Calculated properties

Within LDA, BeTe (F-43m) is found to have an electron band mass of 0.35 m0.
MgCu2SiSe2S2 (C2) was studied in r²SCAN, where its position of the strongest Raman peak equals 305 cm⁻¹, its area % of the strongest Raman peak equals 28, its scattering efficiency of the strongest Raman line equals 1600 ×10⁻⁹ per cm per sr, its spectrally integrated Raman efficiency (all bands) equals 5500 ×10⁻⁹ per cm per sr and its isotropic average of the electronic dielectric tensor equals 6.59.
Within r²SCAN, Nb3ScMg2N6 (C2/m) is found to have a small-sphere absorption in water over the 400–700 nm range of 22 μm²/μm³ and a small-sphere absorption in water over the 700–1350 nm range of 8.6 μm²/μm³.
HfRuPdGa (I-4m2) was studied in GGA-PBEsol, where its lowest q = 0 optical phonon frequency ν_opt (minus sign if imaginary) equals 133.3 cm⁻¹, its phonon resistivity ρph perpendicular to c at T = 300 K equals 81.65 micro-ohm cm, its phonon-induced electrical resistivity in the c direction at 300 K equals 5.586 micro-ohm cm, its electron-phonon coupling constant λ equals 0.239 and its electronic mean free path at T = 300 K equals 11.37 nm.
Within r²SCAN, Al4CeC4 (I4/m) is found to have an average atomic basin volume of cerium from Bader analysis of 17.1 Å³, an average atomic basin volume of aluminum from Bader analysis of 4.3 Å³ and an average atomic basin volume of carbon from Bader analysis of 19.1 Å³.
the a-ZrO2–crystalline HfTiN2 interface, with 7 interfacial O atoms per nm² was studied in r²SCAN with HSE06 band edges (remark: a learned potential made the glass; doubtful), where its Schottky barrier Φp equals 3.14 eV.
A samarium substitutional on magnesium in Sn2BeMgAs4 (I-4) (in the growth that favours it most) was studied in r²SCAN+rVV10 with HSE06 band edges, where its formation energy at the VBM for charge state +1 equals 1.58 eV, its formation energy at the VBM for charge state 0 equals 2.83 eV and its formation energy at the VBM for charge state -1 equals 4.42 eV.
Within r²SCAN, Lu2MnS4 (Fd-3m) is found to have an elastic constant C11 of 99.2 GPa, an elastic constant C12 of 56.7 GPa and an elastic constant C44 of 35.4 GPa.
Within r²SCAN, Co2SrGe2 (I4/mmm) is found to have a Co NQCC (absolute value) of 21.8 MHz, a highest pure quadrupole resonance frequency of cobalt of 4.66 MHz, a Ge-site Vzz of 10.9 ×10²¹ V/m², an electric field gradient asymmetry η at the germanium nucleus of 0.09, a Ge NQCC (absolute value) of 51.9 MHz and a highest pure quadrupole resonance frequency of germanium of 8.64 MHz.
Within GGA-PBEsol, CoHfYAs2 (P63mc) is found to have a lowest q = 0 optical phonon frequency ν_opt (minus sign if imaginary) of 63.27 cm⁻¹.
Within PET-OMAD-S (machine-learned potential), Zn4SSe2Te (C2/m) is found to have a lowest q = 0 optical phonon frequency ν_opt (minus sign if imaginary) of -40.10 cm⁻¹.
CuPd14Ni (Amm2) was studied in r²SCAN + SOC, where its m_orb(Cu) for M ∥ c equals 0.003 Bohr magnetons and its m_orb(Cu) for M ∥ b equals 0.004 Bohr magnetons.
Al3Rh4W (I4/mmm) was studied in r²SCAN, where its E_form equals -0.71 eV per atom.
CaY2Ag2Au (I4mm) was studied in r²SCAN, where its average volume per atom equals 23.9 Å³ per atom.
Within r²SCAN, Ru2NbTaLi2Ge2 (P-4m2) is found to have an energy separation ΔE to the next valence band of 0.01 eV.
Within r²SCAN+rVV10, C20H24CdCl2N8 (P-1) is found to have a Cd-site Vzz of 6.27 ×10²¹ V/m², an electric field gradient asymmetry η at the cadmium nucleus of 0.87, a Cl-site Vzz of 4.86 ×10²¹ V/m², an electric field gradient asymmetry η at the chlorine nucleus of 0.06, a Cl NQCC (absolute value) of 9.61 MHz and a highest pure quadrupole resonance frequency of chlorine of 4.81 MHz.
Ga5As4Sb (Imm2) (on the lattice of Al5As4Sb) was studied in GGA-PBEsol (remark: without LO-TO splitting), where its ω_max(Γ) equals 257 cm⁻¹.
Within r²SCAN, TiNiSi-type SnPdLa is found to have a plasma frequency of 2.78 eV, a root-mean-square Fermi velocity of 2.95 ×10⁵ m/s, a ρ·λ of 20.6 ×10⁻¹⁶ Ω m², a minimum plasma frequency of 2.57 eV, a largest principal value of ωp of 3.12 eV and a ρλ product along the best axis of 14.8 ×10⁻¹⁶ Ω m².
Within r²SCAN+rVV10, RbBa2US5 (Immm) is found to have an electron band mass of 4.60 m0.
Within r²SCAN+rVV10 with HSE06 band edges, Xe(111)/BaB2O4(11-20) is found to have an Ev(Xe) - Ev(BaB2O4) of -1.27 eV and an Ec(Xe) - Ec(BaB2O4) of -1.03 eV.
Within r²SCAN, Ni2Y3Ge4 (C2/m) is found to have a partial DOS of Y 4d states at EF per eV and Y atom of 0.54, a partial DOS of Ni 3d states at EF per eV and Ni atom of 0.60, a partial DOS of Ge 4s states at EF per eV and Ge atom of 0.017 and a partial DOS of Ge 4p states at EF per eV and Ge atom of 0.22.
Within r²SCAN, RbBaNiIrO6 (R-3m) is found to have a modulus of rigidity (G) of 44 GPa and a Young's modulus of elasticity of 114 GPa.
Within r²SCAN+U, NiSi(BO3)2 (R-3) (at 300 K) is found to have a 50% thermal conductivity accumulation frequency at 100 nm grain size of 161 cm⁻¹ and a 90% thermal conductivity accumulation frequency at 100 nm grain size of 385 cm⁻¹.
Within r²SCAN, a random alloy of Ca2Ge0.625Si0.375O4 (Pnma) is found to have an E_form of -3.00 eV per atom.
Within MACE-MPA-0 (machine-learned potential), NbNi3 (P63/mmc) is found to have an elastic tensor component C44 of 88.73 GPa, a Poisson's ratio (Voigt–Reuss–Hill average) of 0.314, a longitudinal sound velocity vl (polycrystalline) of 6.276 km/s, a transverse elastic wave velocity in the polycrystal of 3.268 km/s and a θD from elastic constants of 469.9 K.
Co2SbAs (Pmmn) was studied in r²SCAN, where its Co 3d electron count per atom (filled states) equals 8.0, its occupied Co 3d band center relative to the Fermi level equals -1.93 eV, its Sb 5s electron count per atom (filled states) equals 1.7, its occupied Sb 5s band center relative to the Fermi level equals -10.06 eV, its Sb 5p electron count per atom (filled states) equals 3.4 and its occupied Sb 5p band center relative to the Fermi level equals -4.16 eV.
MnCuO3 (P-1) was studied in r²SCAN+U, where its theoretical band gap equals 0.16 eV.
Within r²SCAN, Pd4Mo (I4/m) is found to have an unscreened plasma frequency of 4.1 eV, a Fermi velocity vF (rms) of 0.31 ×10⁶ m/s, a total DOS at the Fermi level (both spins) of 1.00 per eV per atom, a λe-ph of 0.37, a transport EPC parameter of 0.39 and a phonon energy at which the cumulative transport electron-phonon coupling reaches half its total of 18 meV.
Within r²SCAN + SOC, Au2PdMn (P4/mmm) is found to have a magnetic anisotropy constant K of -6.35 MJ/m³, a MAE of -2.6 meV per magnetic atom and a spin magnetisation of 0.81 T.
Within r²SCAN+rVV10, La2Te5O13 (P-1) is found to have a monolayer electron affinity of 2.33 eV, a vertical distance between the top and bottom atoms of a layer of 11.10 Å, a bulk interlayer spacing of 10.66 Å and a closest atomic contact between neighboring layers of 2.95 Å.
A (001)-oriented surface of CoKAs (P4/nmm) was studied in r²SCAN, where its work function Φ equals 2.41 eV.
Within the study of a defect (r²SCAN, against HSE06's band edges), a rhodium substitutional on zirconium in cubic W2ZrO8 (P213) is found to have a formation energy of the defect with the Fermi level at mid-gap, under growth conditions that favour it of 1.20 eV.